We ran r2SCAN on Ba2Pd5Ga4 (Fmmm) and found that its Vzz(Ba) is -8.18 ×10²¹ V/m², its (Vxx − Vyy)/Vzz at the Ba site is 0.86, its Ba NQCC (absolute value) is 46.7 MHz, its highest ν_NQR(Ba) is 26.0 MHz, its Vzz(Ga) is -8.05 ×10²¹ V/m² and its (Vxx − Vyy)/Vzz at the Ga site is 0.31.
When melt-quenched amorphous Ge26Sn10Se64 is calculated with r2SCAN+rVV10 (remark: a learned potential made the glass), the ε∞ is 7.43 and the relative permittivity εr (static) is 12.1.
We ran r2SCAN on YRhInAl4 (P4/mmm) and found that its shear modulus G is 64.6 GPa, its Young's modulus of elasticity is 159 GPa, its Poisson's ratio is 0.23, its ρ_calc is 5.22 g/cm3, its incompressibility K is 98.0 GPa and its universal anisotropy factor AU is 0.09.
When La2Pd2Ge (Immm) is calculated with r2SCAN, the La 5d orbital occupancy per atom is 2.1, the normalized first moment of the occupied La 5d projected density of states about EF is -2.47 eV, the La 4f orbital occupancy per atom is 0.2, the normalized first moment of the occupied La 4f projected density of states about EF is -2.03 eV, the Pd 4d orbital occupancy per atom is 9.2 and the normalized first moment of the occupied Pd 4d projected density of states about EF is -3.49 eV.
We ran r2SCAN on LiPrSb (Pnma) and found that its E_form is -1.04 eV per atom.
We ran r2SCAN+U on Ba2CoInO5 (P21) and found that its In 5p orbital occupancy per atom is 0.8, its In 5p-band center vs. VBM (occupied states) is -2.43 eV, its O 2p orbital occupancy per atom is 5.2 and its O 2p-band center vs. VBM (occupied states) is -1.61 eV.
We ran HSE06 on perovskite CaTcO3 and found that its average altermagnetic splitting ⟨ΔE⟩ from HSE06 is 0.030 eV.
When BaSrAlNbO6 (F-43m) is calculated with HSE06, the computed band gap is 4.49 eV.
We ran HSE06 on V(Hf) in Li2HfO3 (C2/c) and found that its (+4/+3) thermodynamic transition level above the valence band edge is 0.48 eV, its (+4/+3) thermodynamic transition level below the conduction band edge is 5.54 eV, its (0/-1) thermodynamic transition level above the valence band edge is 1.77 eV, its (0/-1) thermodynamic transition level below the conduction band edge is 4.25 eV, its (-1/-4) thermodynamic transition level above the valence band edge is 1.80 eV and its (-1/-4) thermodynamic transition level below the conduction band edge is 4.22 eV.
We ran r2SCAN on Cu2ZrTeSe2 (C2/m) and found that its Cu 3d orbital occupancy per atom is 9.7, its Cu 3d-band center vs. VBM (occupied states) is -2.92 eV, its Zr 4d orbital occupancy per atom is 2.9, its Te 5s orbital occupancy per atom is 1.8, its Te 5s-band center vs. VBM (occupied states) is -12.08 eV and its Te 5p orbital occupancy per atom is 4.6.
We ran HSE06 with spin–orbit coupling on LaBiOSe2 (P4/nmm) and found that its intrinsic thermopower at 300 K is -225 uV/K, its intrinsic thermopower at 600 K is -121 uV/K and its intrinsic thermopower at 900 K is -87 uV/K.
We ran r2SCAN on Ba5In (P4/mmm) (+2.4% equibiaxial strain in (100), other strain components zero) and found that its mean NN distance is 4.022 Å, its minimum first-shell distance around Ba is 3.697 Å and its longest Ba–neighbour distance in the first coordination sphere is 4.873 Å.
When Mn3O5F (C2/m) is calculated with r2SCAN+U, the K0 is 205 GPa.
When YGe2NbO8 (I-4) is calculated with r2SCAN, the average volume per atom is 10.6 Å^3/atom.
When NiCu6Ge (P-6m2) is calculated with SCAN, the density of states N(E) averaged over approximately EF ± 0.2 eV is 0.348 states/eV per atom.
We ran r2SCAN on La3RuZn (P-1) and found that its stiffness matrix element C11 is 47.0 GPa, its stiffness matrix element C12 is 23.9 GPa, its stiffness matrix element C13 is 30.2 GPa, its stiffness matrix element C22 is 55.9 GPa, its stiffness matrix element C23 is 27.2 GPa and its stiffness matrix element C33 is 79.9 GPa.
When KTl2Ni2F7 (I4/mmm) is calculated with HSE06, the computed band gap is 4.89 eV.
We ran r2SCAN on TiTaNbCo (F-43m) and found that its Poisson's ratio (Hill) is 0.343, its polycrystalline longitudinal sound velocity is 5.087 km/s, its vt (polycrystal) is 2.484 km/s and its Debye temperature from elastic wave velocities is 334.8 K.
When AuInBi (C2/m) is calculated with r2SCAN+rVV10, the plasma energy is 5.75 eV, the Fermi-surface rms average of vF is 9.93 ×10⁵ m/s, the ρλ is 15.5 ×10⁻¹⁶ Ω m², the ħω_p,min is 4.76 eV, the maximum plasma frequency is 6.21 eV and the best-axis ρλ is 13.4 ×10⁻¹⁶ Ω m².
We ran r2SCAN on NaS2 (I-42d) and found that its frequency of the strongest IR mode is 455 cm-1, its infrared intensity IIR of the strongest IR-active phonon is 46.8 km/mol, its combined IR intensity of all vibrational modes is 344 km/mol and its highest polar longitudinal optical phonon frequency is 470 cm-1.
We ran r2SCAN+rVV10 on Au(SeO3)Cl (P-1) and found that its stiffness matrix element C11 is 32.8 GPa, its stiffness matrix element C12 is 21.5 GPa, its stiffness matrix element C13 is 14.3 GPa, its stiffness matrix element C22 is 86.9 GPa, its stiffness matrix element C23 is 21.9 GPa and its stiffness matrix element C33 is 47.7 GPa.
We ran HSE06 on V(O) in pyrochlore Tm2Ti2O7 (48f site at (0.42, 0.12, 0.12)) (remark: further charges may be stable; 4f levels left out) and found that its (+2/0) thermodynamic transition level above the valence band edge is 3.70 eV and its (+2/0) thermodynamic transition level below the conduction band edge is 0.71 eV.
We ran r2SCAN on LiSrP (R-3m) and found that its ρ_calc is 2.582 g/cm3, its mean NN distance is 2.811 Å, its unit-cell parameter a is 4.515 Å, its lattice constant c is 27.44 Å and its mean bond length between the Li site and its 6 nearest neighbours is 2.616 Å.
We ran r2SCAN+rVV10 on RbAuPSeS2 (C2/m) and found that its Rb 4p orbital occupancy per atom is 6.0, its Rb 4p-band center vs. VBM (occupied states) is -10.16 eV, its Au 5d orbital occupancy per atom is 9.6, its Au 5d-band center vs. VBM (occupied states) is -3.11 eV, its P 3p orbital occupancy per atom is 3.0 and its Se 4p orbital occupancy per atom is 4.6.
When CrFePt2 (I-4m2) is calculated with PBEsol, the lowest zone-centre optic mode frequency (negative when imaginary) is 140.0 cm-1.
When RbAgNpCl6 (P-31c) is calculated with r2SCAN+rVV10, the magnetization M is 0.33 μB/atom.
We ran SG4 on Sc2GeO5 (C2/c) (+1% uniaxial strain along [010]) and found that its electron band mass is 0.84 m_0.
We ran r2SCAN on the La2SnS5 (010) surface (Pbam) (terminated by a half-occupied layer of SnS over S, from the bulk band edges) and found that its surface electron affinity χ is 4.96 eV.
When the YCoNi (013) surface (Imma) is calculated with r2SCAN, the surface energy γ is 1.57 J/m².
When Co2Fe4TeSe5 (Pm) is calculated with r2SCAN, the ρ_calc is 5.26 g/cm3, the E_hull (compound itself excluded from the hull) is 37 meV per atom and the cohesive energy per atom is 3.90 eV per atom.
We ran r2SCAN on Mg8RhPd2 (C2/m) and found that its computed band gap is 0.00 eV.
We ran r2SCAN on La2Ru2Ga2C (C2/m) and found that its resistivity temperature coefficient α at 300 K is 0.37 % per K, its ρ(77 K) is 10 μΩ·cm, its lowest 8 nm nanowire resistivity among the three axes at 300 K is 62 μΩ·cm, its current-weighted MFP at 300 K is 4.2 nm, its Drude lifetime τD at T = 300 K is 9.4 fs and its κel at 300 K from the Wiedemann–Franz relation is 13 W/(m·K).